According to DFT-r2SCAN, Pt2TaTe8W (space group P2/m) (remark: doubtful: it relaxed to a cell whose proportions differ from the given one's by over 8%) has a volume of the unit cell of 337.9 Å³, a number of atoms in the cell of 12 and a volume per atom of 28.16 Å³.

At the DFT-PBEsol level, AlBaSrZn (space group R3m) shows a conventional cell volume (hexagonal axes) of 436.6 Å³ and a number of atoms in the cell of 12.

According to DFT-PBE, CuNbS2 (space group P63mc) has a volume of the conventional unit cell (8 atoms) of 132.4 Å³.

At the DFT (LDA) level, GaNiZr4 (space group P4/mcc) shows a volume of the unit cell (12 atoms) of 219.0 Å³ and a volume per atom of 18.25 Å³.